tetragonal ThIrSi3 in I4mm, no. 107 by PBEsol with spin–orbit coupling => rms electron speed at EF 0.49 ×10⁶ m/s, electron–phonon coupling-weighted log-average phonon energy ħω_log 18 meV, α²F(ω)/ω-weighted RMS phonon energy 25 meV, λ⟨ω²⟩ 280 meV², energy below which phonons contribute 50% of the EPC constant λ 18 meV, ħω_max 55 meV
HfZr5 in P6/mmm by PBEsol with spin–orbit coupling => rms electron speed at EF 0.42 ×10⁶ m/s, electron–phonon coupling-weighted log-average phonon energy ħω_log 14 meV, α²F(ω)/ω-weighted RMS phonon energy 16 meV, λ⟨ω²⟩ 120 meV², energy below which phonons contribute 50% of the EPC constant λ 14 meV, ħω_max 26 meV